Simulation summary

Crystal  Space group  Method  Result
VPd₁₂Au₃  P4/mmm  r2SCAN meta-GGA  magnitude of the V spin magnetic moment with spin-orbit coupling 1.34 μ_B; magnitude of the Pd spin magnetic moment with spin-orbit coupling 0.00 μ_B; net spin moment μ_S from a spin-orbit calculation 0.00 μB per formula unit
CaPaCl6  R-3  r2SCAN+rVV10  magnitude of the Pa spin magnetic moment with spin-orbit coupling 0.86 μ_B; net spin moment μ_S from a spin-orbit calculation 0.93 μB per formula unit
Sc5Pt2Te2  Cmce  r2SCAN meta-GGA  magnitude of the Sc spin magnetic moment with spin-orbit coupling 0.13 μ_B
TiTaZn₂  P4mm  r2SCAN meta-GGA  magnitude of the Ti spin magnetic moment with spin-orbit coupling 0.62 μ_B; net spin moment μ_S from a spin-orbit calculation 0.77 μB per formula unit
Pu₂Ir₅B₄  Fmmm  r2SCAN meta-GGA  magnitude of the Pu spin magnetic moment with spin-orbit coupling 4.71 μ_B; net spin moment μ_S from a spin-orbit calculation 10.11 μB per formula unit
BiU₂N₂  I4/mmm  r2SCAN meta-GGA  magnitude of the Bi spin magnetic moment with spin-orbit coupling 0.16 μ_B; magnitude of the U spin magnetic moment with spin-orbit coupling 1.30 μ_B; net spin moment μ_S from a spin-orbit calculation 3.01 μB per formula unit
Hf₂FePd₉  P4/mmm  r2SCAN meta-GGA  magnitude of the Fe spin magnetic moment with spin-orbit coupling 3.66 μ_B
Cs₂Ce₂HfS₆  C2/m  r2SCAN+rVV10  magnitude of the Ce spin magnetic moment with spin-orbit coupling 0.96 μ_B; net spin moment μ_S from a spin-orbit calculation 1.98 μB per formula unit
Rb₂UOs₃O₁₂  C2  r2SCAN meta-GGA  magnitude of the Os spin magnetic moment with spin-orbit coupling 0.61 μ_B
Li₈NpSe₆  R-3  r2SCAN meta-GGA  magnitude of the Np spin magnetic moment with spin-orbit coupling 2.89 μ_B
PuTiO3Cl  C2/m  r2SCAN+U  magnitude of the Pu spin magnetic moment with spin-orbit coupling 4.13 μ_B; net spin moment μ_S from a spin-orbit calculation 4.85 μB per formula unit
PuHBr₂  P6₃/mmc  r2SCAN+rVV10  magnitude of the Pu spin magnetic moment with spin-orbit coupling 4.13 μ_B
TaMnSi  P-62m  r2SCAN meta-GGA  magnitude of the Mn spin magnetic moment with spin-orbit coupling 2.55 μ_B
K₂PuBr₄Cl₂  C2/m  r2SCAN+rVV10  magnitude of the Pu spin magnetic moment with spin-orbit coupling 3.70 μ_B; net spin moment μ_S from a spin-orbit calculation 3.86 μB per formula unit
NaCu₂UI₈  P-1  r2SCAN+U  magnitude of the Cu spin magnetic moment with spin-orbit coupling 0.21 μ_B; magnitude of the U spin magnetic moment with spin-orbit coupling 1.96 μ_B
V₄SbSe₈  I-4m2  r2SCAN meta-GGA  magnitude of the V spin magnetic moment with spin-orbit coupling 1.83 μ_B; net spin moment μ_S from a spin-orbit calculation 7.80 μB per formula unit
HfCoRhIn  F-43m  r2SCAN meta-GGA  magnitude of the Co spin magnetic moment with spin-orbit coupling 1.52 μ_B
Li₃Mg₂WO₆  C2/m  r2SCAN+U  magnitude of the W spin magnetic moment with spin-orbit coupling 0.42 μ_B
Eu₂Ir₂GeC  Immm  r2SCAN meta-GGA  magnitude of the Eu spin magnetic moment with spin-orbit coupling 6.63 μ_B; net spin moment μ_S from a spin-orbit calculation 13.78 μB per formula unit
WFePt2  Pmmm  r2SCAN meta-GGA  magnitude of the Fe spin magnetic moment with spin-orbit coupling 3.14 μ_B
LiNpI6  P-31m  r2SCAN+rVV10  magnitude of the Np spin magnetic moment with spin-orbit coupling 2.61 μ_B
ZnCoTe₃O₈  C2  r2SCAN+U  magnitude of the Co spin magnetic moment with spin-orbit coupling 2.58 μ_B
NbCrIr₆  P-6m2  r2SCAN meta-GGA  magnitude of the Cr spin magnetic moment with spin-orbit coupling 2.22 μ_B
Sr₃CoTa₂O₉  P-3m1  r2SCAN+U  magnitude of the Co spin magnetic moment with spin-orbit coupling 2.61 μ_B